First-principles data

CrMnSi4 in Cmmm, double counting: fixed, bands: r2scan, kelvin: 600 / r2SCAN+DMFT at 600 K with a fixed double counting, paramagnetic, with an assumed rate for phonons (remark: with mostly assumed scattering) / DMFT-calculated specific electrical resistance at 600 K: 120 uOhm cm